| crystal | space group | functional | remark | result |
|---|---|---|---|---|
| InGa3NAs3 | P3m1 | r²SCAN | - | unit cell volume 169.4 Å³; number of formula units Z 1 |
| BaTi2HfO6 | P4/mmm | MACE-MPA-0 (machine-learned potential) | - | unit cell volume 121.9 Å³; number of atoms in the cell 10 |
| Cs3PrTm2Se6 | C2/m | r²SCAN+rVV10 | - | unit cell volume 772.6 Å³; number of formula units Z 2 |
| Pt3C | C2/m | r²SCAN | - | unit cell volume 2264 Å³; number of atoms in the cell 160 |
| SrCa2N2 | P-3m1 | HSEsol | - | volume of the conventional unit cell 90.11 Å³; number of atoms in the cell 5 |
| Cs2Tl3I5Br2 | Pmmm | r²SCAN+rVV10 | - | unit cell volume (12 atoms) 500.2 Å³ |
| BaSnAs | P21/m | GGA-PBEsol | doubtful: it relaxed to a cell whose proportions differ from the given one's by over 8% | unit cell volume (6 atoms) 188.4 Å³ |
| Ba2SrPbTe4 | P2/m | SCAN | - | unit cell volume (8 atoms) 319.2 Å³ |